{"formula": "Mn2VGe", "sg": "Fm-3m", "case": "(110) surface, sites: 1", "xc": "RPA, on RPBE's structures", "remark": "relaxed again to a volume 12% smaller than its try's", "H adsorption energy (RPA) [eV]": -0.83}
{"formula": "cubic C1 O1 Zr2(100) surface", "sg": "#227", "case": "sites: 1", "xc": "RPA, on RPBE's structures", "H adsorption energy (RPA) [eV]": -0.35}
{"formula": "rhombohedral Be1 Cu1 Te2(10-11) surface", "sg": "#160", "case": "sites: 1", "xc": "RPA, on RPBE's structures", "H adsorption energy (RPA) [eV]": 0.10}